Computed values

According to r²SCAN+SOC, Pt<sub>4</sub>Ru<sub>4</sub>Mo<sub>4</sub>WTa<sub>3</sub> (space group Immm, No. 71) (remark: doubtful: it includes the strain energy of another functional's geometry) has a mixing energy relative to WMoRuPt and TaMoRuPt in the Pmmm structure of -4.702 meV atom⁻¹.